Simulation summary

1. In3SnBi2 in C2/c: r2SCAN+rVV10 unscreened plasma energy of free electrons 5.06 eV, least unscreened plasma energy over polarisations 4.44 eV, lowest plasmon 11.94 eV, plasmonic quality −ε1/ε2 at 633 nm 0.73, sunlight absorbed by an opaque piece 22 %, daylight through a 10 nm film 11 %
2. SrMgZn in P21/c: r2SCAN meta-GGA energy of formation -0.2 eV/atom
3. KZnPuBr6 in P-31c: r2SCAN+U sizes of spin moments (with spin-orbit coupling, Pu) 4.65 μB, net spin moment (with spin-orbit coupling) 4.86 μB per formula unit
4. MnGeO3 in Pmma: r2SCAN+U elastic constant (C11) 346 GPa, elastic constant (C12) 89.7 GPa, elastic constant (C13) 137 GPa, elastic constant (C22) 396 GPa, elastic constant (C23) 70.6 GPa, elastic constant (C33) 392 GPa
5. RhTe(10-10)/PbZrO3(001): r2SCAN+rVV10 with HSE06 band edges (remark: this method failed a lab check: a barrier's change between two metals on one substrate) electron barrier 2.28 eV, hole barrier 1.25 eV
6. CaFeSbO5 in C2/c: r2SCAN+U volume 13 Å³/atom
7. Cu3TiS4 in I-42m: r2SCAN meta-GGA energy of formation -0.7 eV/atom
8. La3ZnO in Imma, (101) surface: r2SCAN meta-GGA adsorption energy of whole N2 in r2SCAN -2.55 eV